DFT-r2SCAN gives cubic Ag1 Cu4 Hf1 (F$\bar{4}$3m) a total spin moment of 0.00 μB per formula unit.
DFT-r2SCAN gives rhombohedral Co3 Ni1 Y2 (R$\bar{3}$m) a total spin moment of 3.09 μB per formula unit.
r2SCAN+U gives tetragonal Ba3 Fe2 O6 (I4/mmm) a total spin moment of 0.00 μB per formula unit.
RPBE predicts that ReNbTe4 (P3m1) (remark: another spin order may be lower) has a total spin moment of 0.94 μB per formula unit.
DFT-r2SCAN gives orthorhombic Si3 Sn1 Ti2 (C222$_{1}$) a total spin moment of 0.00 μB per formula unit.
PBE+U predicts that monoclinic Ba5 O10 Sb1 V2 (Cm) (remark: another spin order may be lower) has a total spin moment of 3.01 μB per formula unit.
r2SCAN+rVV10 predicts that trigonal B1 Ni1 Te3 (P$\bar{3}$1m) has a total spin moment of 0.00 μB per formula unit.
r2SCAN+rVV10 predicts that monoclinic Cl1 Gd1 H2 S2 (P2$_{1}$/m) has a total spin moment of 7.00 μB per formula unit.
DFT-r2SCAN predicts that monoclinic Fe6 Mn1 (C2/m) (remark: another spin order may be lower) has a total spin moment of 19.24 μB per formula unit.
DFT-r2SCAN gives tetragonal K1 Li1 Sn1 (I4/mmm) a total spin moment of 0.00 μB per formula unit.
DFT-r2SCAN predicts that Ba2LuVO6 (Fm-3m) has a total spin moment of 0.00 μB per formula unit.
DFT-PBE predicts that cubic Cd1 O8 V4 Zn1 (F$\bar{4}$3m) (remark: another spin order may be lower) has a total spin moment of 4.00 μB per formula unit.
r2SCAN+D4 gives monoclinic Li4 P2 Se6 (C2/m) a total spin moment of 0.00 μB per formula unit.
DFT-r2SCAN predicts that rhombohedral potassium bismuthate (R$\bar{3}$) has a total spin moment of 0.00 μB per formula unit.
r2SCAN+U predicts that LiCrHP2O7 (P-1) has a total spin moment of 0.00 μB per formula unit.
r2SCAN+rVV10 predicts that Ag3AuS2 (R-3m) has a total spin moment of 0.00 μB per formula unit.